First-principles data

Ca2In3Zn2 (Cmcm, #63) by r²SCAN -> reflectance (450 nm) 65 %, reflectance (550 nm) 61 %, reflectance (633 nm) 57 %, reflectance (650 nm) 57 %
hexagonal BN(0001)/cubic NbRuSb(110) interface by r2SCAN+rVV10 with HSE06 band edges -> valence offset (film less substrate) -2.56 eV, conduction offset (film less substrate) 1.97 eV
Bi24OsAs7S48 (P1) by HSE -> calculated band gap 1.19 eV
Fd-3m LuIr2(100) on Pm-3n W(100) by r2SCAN+rVV10 -> work of separation 6.03 J/m², shortest distance across 2.55 Å, contact potential 0.553 eV
RuV2 (I4/mmm, #139) by mBEEF -> density of states within about 0.4 eV of the Fermi level 0.752 states/eV per atom
LiScTe2 (R-3m, #166) by PET-MAD-S 1.6 (machine-learned potential) -> lowest optical phonon at the zone centre (negative if imaginary) 90.84 cm⁻¹
Br4OW (I4, #79), S-for-Br substitution by DD-RSH-CAM (remark: further charges may be stable) -> transition level above valence band (+3/+1) 0.53 eV, transition level below conduction band (+3/+1) 1.74 eV, transition level above valence band (+1/-1) 1.58 eV, transition level below conduction band (+1/-1) 0.69 eV
AlMn2N (P63/mmc, #194) by r²SCAN -> bulk modulus 118 GPa